{"formula": "orthorhombic Rb2As2P", "sg": "Fmmm, #69", "xc": "r²SCAN+rVV10", "principal EFG component Vzz at the As site [×10²¹ V/m²]": -19.7, "(Vxx − Vyy)/Vzz at the As site": 0.63, "magnitude of CQ(As) [MHz]": 148, "As NQR frequency ν_NQR (highest line) [MHz]": 78.9, "principal EFG component Vzz at the P site [×10²¹ V/m²]": -7.18, "(Vxx − Vyy)/Vzz at the P site": 0.84}
{"formula": "orthorhombic Cu2PtO3", "sg": "Cccm, #66", "case": "temperature: 300", "xc": "Boltzmann equation in r²SCAN+U", "r2SCAN+U BTE mode-averaged phonon linewidth normalized by frequency at 300 K [%]": 0.59, "κC/(κP + κC) at T = 300 K (r2SCAN+U phonon BTE) [%]": 0.66}
{"formula": "4H-SiC", "sg": "P63mc", "case": "Mg on Si's site next to Mg on Si's site", "xc": "HSE06", "remark": "Mg_Si–Mg_Si(-4) may not be converged; Mg_Si–Mg_Si can rearrange into a lower defect", "binding energy Eb (positive if bound) for Mg_Si^-2 + Mg_Si^-2 -> (Mg_Si-Mg_Si)^-4 [eV]": -1.96}
{"formula": "tetragonal Ba2Ga7Ge", "sg": "P-4m2, #115", "xc": "r²SCAN", "modulus of elasticity in shear [GPa]": 35.3, "tensile modulus [GPa]": 87.0, "Poisson's coefficient ν": 0.23, "density ρ [g cm⁻³]": 6.16, "incompressibility K [GPa]": 54.4, "A^U": 0.70}
{"formula": "CuI", "sg": "F-43m", "experiment": "CuI (zincblende, F-43m): band gap 3.1 eV", "xc": "HSE06", "theoretical bandgap including spin-orbit coupling [eV]": 2.55}
{"formula": "In2Ta4O11", "sg": "R-3c", "case": "(01-12) surface", "xc": "r²SCAN", "surface energy σ [J m-2]": 0.81}
{"formula": "tetragonal BaCoIrP2", "sg": "I-4m2, #119", "xc": "r²SCAN", "Ba 5d partial density of states at the Fermi level per eV per Ba atom": 0.64, "Co 3d partial density of states at the Fermi level per eV per Co atom": 0.70, "Ir 5d partial density of states at the Fermi level per eV per Ir atom": 0.42, "P 3p partial density of states at the Fermi level per eV per P atom": 0.33}
{"formula": "cubic ZrOS", "case": "at a temperature of 600 K", "xc": "r²SCAN", "frequency ω at which the normalized cumulative κL of 100 nm grains reaches 50% [cm⁻¹]": 91, "frequency ω at which the normalized cumulative κL of 100 nm grains reaches 90% [cm⁻¹]": 219}